First-principles data

[the RPA on the rivals' mixture (on r²SCAN's orbitals)] Rb3Sc3Po2Se4 (space group C2/m): RPA energy with respect to decomposition products = 32 meV/atom